Computed values

- monoclinic ZrGe2S5Te in Cm, no. 8: LDA Ge3S5Te–Zr3S5Te mixing energy (P31m endmembers as reference) 66.37 meV/atom, highest Γ-point phonon frequency of the simulation cell 370.8 cm^-1